Within DFT (r2SCAN), a neutral O-site vacancy in triclinic Zr$_{2}$ON$_{2}$ in P1 (Wyckoff 1a, (x, y, z) = (0.99, 0.55, 0.75), O-rich chemical potentials) is found to have a unrelaxed formation energy of 6.41 eV and a change of net moment of 0.0 μB.

Within DFT (r2SCAN), Y2RhIr in P4/mmm is found to have a unscreened plasma energy of free electrons of 4.79 eV, a least unscreened plasma energy over polarisations of 4.54 eV, a lowest plasmon of 11.06 eV, a plasmonic quality −ε1/ε2 at 633 nm of 0.69, a sunlight absorbed by an opaque piece of 38 % and a daylight through a 10 nm film of 47 %.